Within vdW-DF-cx, AuTa (space group Cmmm) is found to have a unit cell volume (Z = 2) of 68.35 Å³.
TlSc4Se3 (space group P63/mmc) was studied in r2SCAN meta-GGA, where its conventional cell volume equals 344.8 Å³ and its number of formula units Z equals 2.